Computed values

formula	space group	functional	result
Na2LiCaCuMo3O12	#73	r²SCAN	volume of the unit cell (160 atoms) 2056 Å³
Au4Ag2Cd3	#12	r²SCAN	volume of the unit cell (Z = 2) 336.0 Å³
Cu2HgSnSe4	#38	r²SCAN	volume of the unit cell (16 atoms) 398.4 Å³
Ca2TeCl2	#164	rev-vdW-DF2	volume of the unit cell (5 atoms) 138.4 Å³